According to r²SCAN, HfB₁₂ (space group Fm3̄m, cubic) has a mean Bader basin volume (Hf) of 11.8 Å³ and a mean Bader basin volume (B) of 7.4 Å³.
According to r2SCAN + spin-orbit coupling, InSe₃ (space group P1, triclinic) (remark: The undoped crystal's own electrons and holes change the coefficient by 10 μV/K or more up to 10¹⁹ per cm³ at 900 K, and the second set's often at heavier doping and lower temperature too. Those values, of which some even have their sign reversed, hang on the gap, and on giving electrons and holes the same relaxation time. r2SCAN usually makes a gap too narrow. HSE06 gives these bands a gap of 1.38 eV) has a undoped conductivity over relaxation time (600 K) of 0.0017 ×10¹⁸ per Ω m s and a undoped conductivity over relaxation time (900 K) of 0.050 ×10¹⁸ per Ω m s.
At the HISS level, Hf₄PdPtNi₂Si₄ (space group Pm, monoclinic) shows a calculated band gap of 0.9 eV.
According to r2SCAN+SOC, Ge-site Ga (Ga_Ge) in YTaGe (space group P4/nmm, tetragonal) (sublattice concentration 1/8) has a density of states within about 0.4 eV of the Fermi level of 0.699 states/eV per atom.
At the r²SCAN level, Ba₃SrCa₂Mo₂O₁₂(210) (space group P4̄m2, tetragonal) shows a surface energy of 0.9 J/m2.
At the r2SCAN with HSE06 band edges level, S-site N (N_S) in perovskite CaZrS₃ (space group Pnma, orthorhombic) (growth environment most conducive to this defect, lattice site 4c (0.46, 0.25, 0.63)) shows a formation energy with Fermi level at valence band top (charge +3) of 1.00 eV, a formation energy with Fermi level at valence band top (charge +2) of 1.61 eV, a formation energy with Fermi level at valence band top (charge +1) of 2.35 eV and a formation energy with Fermi level at valence band top (charge -1) of 2.73 eV.
According to r2SCAN+U, Rb₂Cu₂Mo₃O₁₂ (space group C2/c, monoclinic) has a mean Bader charge (Rb) of 0.91 e, a mean Bader charge (Cu) of 1.30 e, a mean Bader charge (Mo) of 2.74 e and a mean Bader charge (O) of -1.05 e.
According to r2SCAN+U, Sr₆Co₂RuO₁₂ (space group C2/m, monoclinic) has a magnetisation of 0.25 T and a spin polarisation at Fermi level of 100 %.
According to r2SCAN+U+rVV10, TlCaMnCl₆ (space group P3̄, trigonal) has a Curie Weiss temperature of -49 K.
At the r2SCAN+rVV10 with HSE06 band edges level, P-site C (C_P) in Ba₂In₅P₅ (space group Pnma, orthorhombic) (4c (0.3, 0.25, 0.12)) shows a transition level above valence band (0/-1) of 0.03 eV and a transition level below conduction band (0/-1) of 0.83 eV.
At the r²SCAN level, SrMg₆Zn₄ (space group P6̄m2, hexagonal) shows a bulk modulus of 45 GPa.
According to PBEsol, Li₂SnI₄ (space group P1̄, triclinic) (P1̄ atomic arrangement) has a volume of 32 Å³/atom.